First-principles data

crystal	symmetry	functional	interband ε2 (0.5 eV)	interband ε2 (0.75 eV)	interband ε2 (1 eV)	interband ε2 (1.25 eV)	interband ε2 (1.5 eV)	interband ε2 (2 eV)
MgPd7Si2 (magnesium palladium silicide)	I4/mmm	r²SCAN	109	53	37	27	28	21